{"formula": "Cd2LiK3F9", "sg": "P-3m1, No. 164", "xc": "r²SCAN", "unit-cell volume (Z = 1) [Å³]": 222.9}
{"formula": "TiSc2O5", "sg": "Pnma, No. 62", "xc": "r²SCAN", "unit-cell volume (32 atoms) [Å³]": 356.2, "volume per atom [Å³]": 11.13}
{"formula": "La4Mg3Ni2", "sg": "P2/m", "xc": "r²SCAN", "unit-cell volume [Å³]": 243.7, "number of atoms in the cell": 9, "volume per atom [Å³]": 27.08}
{"formula": "MgPbSe2", "sg": "Pmc21, No. 26", "xc": "MACE-MPA-0 (machine-learned potential)", "unit-cell volume (8 atoms) [Å³]": 260.6}
{"formula": "Ta4Li2O11", "sg": "R-3c, No. 167", "xc": "MACE-MPA-0 (machine-learned potential)", "unit-cell volume (hexagonal axes, 102 atoms) [Å³]": 1254}
{"formula": "Lu2Se3", "sg": "R-3m", "xc": "MACE-MPA-0+D3(BJ) (machine-learned potential)", "unit-cell volume (hexagonal axes) [Å³]": 406.4, "number of formula units Z": 3, "volume per atom [Å³]": 27.09}
{"formula": "CdZn3S4", "sg": "P-4m2", "xc": "GGA-PBEsol", "unit-cell volume [Å³]": 163.8, "number of formula units Z": 1}
{"formula": "AuPt6W", "sg": "P4/mmm, No. 123", "xc": "r²SCAN", "unit-cell volume [Å³]": 124.3, "number of formula units Z": 1}
{"formula": "CdBe2HgTe4", "sg": "I-42m", "xc": "GGA-PBEsol", "unit-cell volume [Å³]": 444.1, "number of formula units Z": 2}
{"formula": "Cu3SrGe4O12", "sg": "Im-3, No. 204", "xc": "HSE", "unit-cell volume (40 atoms) [Å³]": 382.0}
{"formula": "B2 AlRu", "xc": "LDA", "unit-cell volume [Å³]": 25.82, "number of formula units Z": 1, "volume per atom [Å³]": 12.91}
{"formula": "Pt4RhNi3", "sg": "I4/mmm, No. 139", "xc": "r²SCAN", "unit-cell volume [Å³]": 216.5, "number of atoms in the cell": 16}
{"formula": "Ba2F2BrI", "sg": "P4mm, No. 99", "xc": "r²SCAN", "unit-cell volume (6 atoms) [Å³]": 166.8}
{"formula": "SnPbGe2Se4", "sg": "P4/mmm", "xc": "GGA-PBEsol", "unit-cell volume [Å³]": 198.0, "number of formula units Z": 1, "volume per atom [Å³]": 24.75}
{"formula": "Ga2PSb", "sg": "Cm, No. 8", "xc": "PET-OMAD-S (machine-learned potential)", "unit-cell volume (16 atoms) [Å³]": 384.0}
{"formula": "Pt4RhCr", "sg": "Cm, No. 8", "xc": "GGA-PBEsol", "unit-cell volume [Å³]": 171.2, "number of formula units Z": 2, "volume per atom [Å³]": 14.27}
{"formula": "CuHg2GaSe4", "sg": "I-42m", "xc": "HSE", "unit-cell volume [Å³]": 410.1, "number of formula units Z": 2, "volume per atom [Å³]": 25.63}
{"formula": "SnMgAg2S4", "sg": "P-42m, No. 111", "xc": "r2SCAN+rVV10", "unit-cell volume (Z = 1) [Å³]": 188.2, "volume per atom [Å³]": 23.52}
{"formula": "Cd3Al2GaSb3Te3", "sg": "Cm", "xc": "HSE", "unit-cell volume (24 atoms) [Å³]": 767.0}
{"formula": "AlFe5", "sg": "Cmmm, No. 65", "xc": "r²SCAN", "unit-cell volume [Å³]": 143.9, "number of formula units Z": 2, "volume per atom [Å³]": 11.99}
{"formula": "Ge", "xc": "r2SCAN+rVV10", "unit-cell volume (8 atoms) [Å³]": 180.6}
{"formula": "CdHg3Zn2O6", "sg": "P3m1", "xc": "PET-MAD-S 1.6 (machine-learned potential)", "unit-cell volume [Å³]": 181.2, "number of formula units Z": 1}
{"formula": "Zn3Mg3S2Te2Se2", "sg": "Cm, No. 8", "xc": "PBEsol+U", "unit-cell volume [Å³]": 593.3, "number of atoms in the cell": 24, "volume per atom [Å³]": 24.72}
{"formula": "beta-RbCrCl3", "sg": "C2/m", "xc": "GGA-PBEsol", "unit-cell volume [Å³]": 512.5, "number of formula units Z": 4}
{"formula": "HgHF", "sg": "P4/nmm, No. 129", "xc": "GGA-PBEsol", "unit-cell volume (6 atoms) [Å³]": 72.08}
{"formula": "AgGaO2", "sg": "I-42d", "xc": "GGA-PBE", "unit-cell volume (Z = 4) [Å³]": 225.9, "volume per atom [Å³]": 14.12}
{"formula": "GaCoOsZr", "sg": "F-43m, No. 216", "xc": "optPBE-vdW", "unit-cell volume (16 atoms) [Å³]": 243.2, "volume per atom [Å³]": 15.20}
{"formula": "Zn11Cd6Eu2", "sg": "R-3m, No. 166", "xc": "PBE+U", "unit-cell volume (hexagonal axes) [Å³]": 1121, "number of atoms in the cell": 57}
{"formula": "Al2Hg2SeTe3", "sg": "C2, No. 5", "xc": "r²SCAN", "unit-cell volume [Å³]": 490.0, "number of formula units Z": 2}
{"formula": "Ni2Cu2RhTi", "sg": "Imm2, No. 44", "xc": "PET-OMat-S (machine-learned potential)", "unit-cell volume (12 atoms) [Å³]": 149.0, "volume per atom [Å³]": 12.41}
{"formula": "SnSeTe", "sg": "R3m, No. 160", "xc": "LDA", "unit-cell volume (hexagonal axes, Z = 3) [Å³]": 236.0}
{"formula": "InGaAl2N4", "sg": "Pm", "xc": "GGA-PBEsol", "unit-cell volume [Å³]": 94.42, "number of formula units Z": 1, "volume per atom [Å³]": 11.80}